Computed values

Crystal  Space group  Functional  Result
CeSrN2  R-3m  GGA-PBE  unit-cell volume (hexagonal axes) 208.2 Å³; number of atoms in the cell 12
Sr2TiSnO6  Pmm2  GGA-PBEsol  cell volume 129.1 Å³; number of atoms in the cell 10
CuTeBr  P4_122  optB86b-vdW  unit cell volume 323.0 Å³; number of formula units Z 4; volume per atom 26.92 Å³
stishovite (silica)  -  WC  volume of the conventional unit cell (Z = 2) 47.47 Å³
Ag (silver)  R-3m  MS2  conventional cell volume (hexagonal axes, 9 atoms) 151.7 Å³; volume per atom 16.86 Å³
C15 CaAl2  Fd-3m  PET-OMAD-S (machine-learned potential)  volume of the conventional unit cell (24 atoms) 501.6 Å³
Sc5Si2Bi  I4/mcm  r²SCAN  volume of the unit cell 680.3 Å³; number of atoms in the cell 32
ScMoB2O6  R-3  r²SCAN  cell volume (hexagonal axes) 300.9 Å³; number of atoms in the cell 30; volume per atom 10.03 Å³
Cu2NiSr  R3m  PET-OMat-S (machine-learned potential)  unit cell volume (hexagonal axes, Z = 3) 233.3 Å³
AlIrMoW  F-43m  r²SCAN  unit-cell volume (16 atoms) 237.6 Å³; volume per atom 14.85 Å³
B2 IrY  Pm-3m  r²SCAN  unit cell volume (2 atoms) 39.90 Å³
GaZnIrSc  Pmn2_1  r²SCAN  volume of the conventional unit cell (8 atoms) 122.0 Å³